DFT results

Crystal  Space group  Case  Theory  Result  experimental value
SrPdSi  P2_13, No. 198  -  r2SCAN meta-GGA  bulk modulus 74 GPa  -
zinc-blende AlAs  F-43m  -1% biaxial strain in the (111) plane  PET-MAD-S 1.6+D3(BJ) (machine-learned potential)  mean lattice thermal conductivity at 300 K 90.48 W/(m K); lattice thermal conductivity across the c axis at 300 K 89.91 W/(m K); lattice thermal conductivity along the c axis at 300 K 91.63 W/(m K); mean lattice thermal conductivity at 300 K with a single isotope of each element 90.48 W/(m K)  unstrained AlAs (F-43m): thermal conductivity 84 W/(m K) (bulk, approximate value), thermal conductivity 0.8 W/(cm K) (300 K); unstrained AlAs (zincblende, F-43m): thermal conductivity 0.91 W/(cm K) (300 K)
Ti2Ag  I4/mmm  on the lattice of Ti2Cd  DFT-LDA  density of states within about 0.2 eV of the Fermi level 1.031 states/eV per atom; mean Fermi velocity 2.788 10⁵ m/s  -
Fe3PtNi  P4mm  -  PET-OMat-S (machine-learned potential)  lowest optical phonon at the zone centre (negative if imaginary) 46.91 cm⁻¹  -
Tc4RuB2  C2/c, No. 15  -  r2SCAN meta-GGA  net moment 0.0 μB/atom  -
LiPtH2  R-3m, No. 166  -  DFT (PBEsol)  phonon-limited resistivity at 300 K along the best direction, with spin-orbit coupling 3.98 μΩ cm; ratio of the highest to the lowest resistivity by direction, with spin-orbit coupling 120.81; phonon-limited resistivity at 77 K by Ziman's formula, with spin-orbit coupling 1.01 μΩ cm; rise of the phonon-limited resistivity with temperature at 300 K, with spin-orbit coupling 0.364 % per K; Drude lifetime of the electrons at 300 K, with spin-orbit coupling 33.6 fs; plasma energy in PBEsol, with spin-orbit coupling 4.95 eV  -
ZnTe  -  under biaxial strain of +1.6% in the (001) plane  SevenNet-l3i5 (machine-learned potential)  energy relative to the unstrained cell 2.262 meV/atom; mean in-plane stress, positive in tension 0.764 GPa  -
Ca2AgAuSb2  Pmc2_1, No. 26  -  r2SCAN meta-GGA  calculated band gap 0.0 eV  -